DFT results

| Crystal | Symmetry | Theory | Net spin moment (with spin-orbit coupling) [μB per formula unit] |
|---|---|---|---|
| SnFe<sub>3</sub> | Pmmn, no. 59 | r2SCAN meta-GGA | 8.01 |
| C<sub>28</sub>H<sub>14</sub>I<sub>2</sub>N<sub>4</sub>S<sub>12</sub> | P-1, no. 2 | r2SCAN+rVV10 | 0.94 |
| Sr2Ir2O7 | Imma | r2SCAN meta-GGA | 0.98 |
| Ba3Sr4Au2 | C2/m | r2SCAN meta-GGA | 0.50 |
| PtLa<sub>3</sub> | Cmcm, no. 63 | r2SCAN meta-GGA | 0.05 |
| MgRh2Bi2 | Pmmn | r2SCAN meta-GGA | 0.28 |
| Fe<sub>2</sub>HgCl<sub>6</sub> | P2<sub>1</sub>/c, no. 14 | r2SCAN+U+rVV10 | 1.00 |
| Sr12RhBi6 | R-3 | r2SCAN+rVV10 | 0.84 |
| Ga<sub>3</sub>IrNi<sub>4</sub>Y<sub>2</sub> | P-4m2, no. 115 | r2SCAN meta-GGA | 0.41 |
| Sr8CaCu4Re3O24 | Pm-3m | r2SCAN meta-GGA | 1.00 |
| OsZr<sub>6</sub>Cl<sub>15</sub> | Im-3m, no. 229 | r2SCAN+rVV10 | 0.63 |
| SnIn<sub>3</sub>Ba<sub>4</sub> | Pmm2, no. 25 | r2SCAN meta-GGA | 0.77 |
| Sn<sub>6</sub>Sc<sub>5</sub>Y<sub>5</sub> | Amm2, no. 38 | r2SCAN meta-GGA | 1.37 |
| Ba3BiZr2O9 | P-3m1 | r2SCAN meta-GGA | 1.00 |
| Au<sub>4</sub>Rb<sub>10</sub>Se | R-3m, no. 166 | r2SCAN meta-GGA | 2.93 |
| In<sub>3</sub>Pt<sub>12</sub>W | P4/mmm, no. 123 | r2SCAN meta-GGA | 0.11 |
| TiAmNaO<sub>4</sub> | P2<sub>1</sub>/m, no. 11 | r2SCAN meta-GGA | 5.84 |
| AlTi<sub>4</sub>Sb | C2/m, no. 12 | r2SCAN meta-GGA | 0.54 |
| ZnCoHf | P-62m, no. 189 | r2SCAN meta-GGA | 0.17 |
| NbTi<sub>2</sub>Sb | P4/mmm, no. 123 | r2SCAN meta-GGA | 0.20 |
| Bi<sub>2</sub>AlY<sub>6</sub> | P-62m, no. 189 | r2SCAN+rVV10 | 5.96 |
| Au<sub>3</sub>Ba<sub>6</sub>Ge | P2<sub>1</sub>/m, no. 11 | r2SCAN meta-GGA | 0.30 |
| Co3Pt2Ga8 | Cmmm | r2SCAN meta-GGA | 0.06 |